Task: estimate the r2SCAN meta-GGA result for AlGa4InNAs5 (Cm).
Answer: average nearest-neighbor distance at the 4-coordinate As site 2.461 Å